First-principles data

rhombohedral Bi2GeS4 (R-3m) | HSE06+D3 | net moment per formula unit: 0.00 μB